Formula, Symmetry, Case, Method, Remark, Result, measured
tetragonal ordered Hg0.5Zn0.5Te, "P-4m2, no. 115", -, "PET-MAD, by thermodynamic integration", -, melting temperature T_m calculated with a foundation potential 902 K; ΔH_fus (uMLIP) 34.8 kJ/mol; ΔV_fus/V from a universal MLIP 3.6 %, -
CdGa2O4 spinel, -, -, harmonic phonons in HSE06 (as a correction to r2SCAN's), -, "HSE06 vibrational entropy S_vib at 298 K 135.8 J/(mol K); heat capacity at 298 K in the harmonic approximation (HSE06) 135.1 J/(mol K); upper-to-lower edge frequency ratio of the lowest phonon band gap (HSE06, 1 if no gap) 1.02; highest Γ-point phonon frequency without LO-TO splitting (HSE06) 726 cm^-1; HSE06 imaginary soft-mode frequency (most negative value, 0 if none) 0 cm^-1; lowest zone-center optical phonon frequency (HSE06, imaginary shown as negative) 135 cm^-1", heat capacity 138.5 J/(mol K) (298 K)
CaIn7, Fm-3m, -, r2SCAN meta-GGA, -, atomisation energy per atom 2.55 eV atom⁻¹; density of states at the Fermi level 0.50 per eV per atom; bare Sommerfeld coefficient 9.44 mJ/(mol K²); ρ_calc 6.70 g/cm^3, -
tetragonal MgPd9Bi2, "P4/mmm, no. 123", -, r2SCAN meta-GGA, -, distance to the convex hull 0.0 meV atom⁻¹; atomisation energy per atom 3.93 eV atom⁻¹; density of states at the Fermi level 0.23 per eV per atom; bare Sommerfeld coefficient 6.4 mJ/(mol K²); ρ_calc 11.73 g/cm^3; ΔH_f (incl. SOC) -0.295 eV atom⁻¹, -
tetragonal Ni2Pt, "I41/amd, no. 141", -, r2SCAN meta-GGA, -, distance to the convex hull 5 meV atom⁻¹; atomisation energy per atom 5.09 eV atom⁻¹; density of states at the Fermi level 1.20 per eV per atom; bare Sommerfeld coefficient 8.49 mJ/(mol K²); ρ_calc 14.04 g/cm^3; ΔH_f (incl. SOC) -0.092 eV atom⁻¹, -
monoclinic Li5YS4, "P2/m, no. 10", element: Li, harmonic phonons in HSE06 (as a correction to r2SCAN's), -, "upper-to-lower edge frequency ratio of the lowest phonon band gap (HSE06, 1 if no gap) 1; harmonic ZPVE at the HSE06 level 47.9 meV atom⁻¹; HSE06 vibrational entropy S_vib at 298 K 243 J/(mol K); heat capacity at 298 K in the harmonic approximation (HSE06) 216 J/(mol K); average vibrational frequency of Li (HSE06) 313 cm^-1; average Li force constant calculated with the HSE06 hybrid functional 45.2 N/m", -
orthorhombic Ca6Ni2PdIn3, "Cmmm, no. 65", -, PBEsol+DMFT, -, Sommerfeld constant 17.94 mJ/(mol K²), -
TiCN2, P2/c, "double counting: fixed, bands: r2scan, kelvin: 600", r2SCAN+DMFT at 600 K with a fixed double counting, -, magnetic-ion share of the DMFT DOS at the gap edge where that share is smaller (0 if gapless or if a wide band sets the gap) 0.00 %; electronic heat capacity coefficient by DMFT 4 mJ/(mol K²), -
Co8Pt, I4/mmm, -, PBEsol+DMFT, -, Sommerfeld constant 142.74 mJ/(mol K²), -
cubic Ba2ZrNbO6, "Fm-3m, no. 225", at 2 GPa, PBEsol+DMFT, -, Sommerfeld constant 8.70 mJ/(mol K²), -
TiCu2Pt2, I4/mmm, -, PBEsol+DMFT, -, Sommerfeld constant 8.015 mJ/(mol K²), -
tetragonal TiAgZn2, "P4/mmm, no. 123", -, PBEsol+DMFT, -, Sommerfeld constant 10.260 mJ/(mol K²), -
B2 RuGa, -, -, PBEsol+DMFT, -, Sommerfeld constant 5.318 mJ/(mol K²), -
tetragonal ordered Hf0.5Ti0.5Al, "P4/mmm, no. 123", -, PBEsol+DMFT, -, Sommerfeld constant 4.838 mJ/(mol K²), -
Ca3Rh2Ga9, Immm, -, r2SCAN meta-GGA, -, distance to the convex hull 43 meV atom⁻¹; atomisation energy per atom 3.64 eV atom⁻¹; density of states at the Fermi level 0.44 per eV per atom; bare Sommerfeld coefficient 14.6 mJ/(mol K²); ρ_calc 6.24 g/cm^3, -
Mg2GeO4, Pnma, -, r2SCAN meta-GGA, -, 50 K vibrational entropy 3.5 J/(mol K); 100 K vibrational entropy 18.9 J/(mol K); 200 K vibrational entropy 64.4 J/(mol K); 298 K vibrational entropy 109.2 J/(mol K); 600 K vibrational entropy 210.7 J/(mol K); 1000 K vibrational entropy 294.7 J/(mol K), -
tetragonal TaNb2As, "I-4, no. 82", -, r2SCAN meta-GGA, -, distance to the convex hull 21 meV atom⁻¹; atomisation energy per atom 6.38 eV atom⁻¹; density of states at the Fermi level 0.54 per eV per atom; bare Sommerfeld coefficient 5.12 mJ/(mol K²); ρ_calc 10.6 g/cm^3; ΔH_f (incl. SOC) -0.466 eV atom⁻¹, -
Al20.9Si20.1O33.6N25.3 glass, -, -, r2SCAN+rVV10, a learned potential made the glass, vibrational entropy at 300 K 1.44 k_B per atom; zero-point energy 101 meV atom⁻¹, -
Ba2PtRhN2, Pmmm, -, r2SCAN meta-GGA, -, distance to the convex hull 7 meV atom⁻¹; atomisation energy per atom 4.82 eV atom⁻¹; density of states at the Fermi level 0.31 per eV per atom; bare Sommerfeld coefficient 4.44 mJ/(mol K²); ρ_calc 8.00 g/cm^3; ΔH_f (incl. SOC) -0.678 eV atom⁻¹, -
orthorhombic Hf2Nb2C3N, "Pmmm, no. 47", -, PBEsol+DMFT, -, Sommerfeld constant 4.664 mJ/(mol K²), -
tetragonal CuZn2AlTe4, "I-42m, no. 121", -, first-order quasi-harmonic phonons in HSE06 (with r2SCAN's k-mesh correction), -, "K_R (300 K, HSE06) 48.0 GPa; average linear thermal expansion coefficient at 300 K (HSE06) 9.5 ppm/°C; average Grüneisen parameter at 300 K (HSE06) 1.01; specific heat at constant pressure at 300 K calculated with HSE06 192.0 J/(mol K); isochoric temperature derivative of pressure at 300 K from the HSE06 hybrid functional 1.40 MPa/K; vibrationally corrected HSE06 volume V at T = 300 K 28.61 A^3/atom", -
tetragonal Ti2Mn2VNiAl2, "P-4m2, no. 115", -, PBEsol+DMFT, -, Sommerfeld constant 73.408 mJ/(mol K²), -
V4WCr3N4, Amm2, -, PBEsol+DMFT, -, Sommerfeld constant 15.70 mJ/(mol K²), -
hexagonal Pd2ZrSn, "P63/mmc, no. 194", -, r2SCAN meta-GGA, -, distance to the convex hull 73 meV atom⁻¹; atomisation energy per atom 5.01 eV atom⁻¹; density of states at the Fermi level 0.68 per eV per atom; bare Sommerfeld coefficient 6.40 mJ/(mol K²); ρ_calc 9.46 g/cm^3; ΔH_f (incl. SOC) -0.723 eV atom⁻¹, -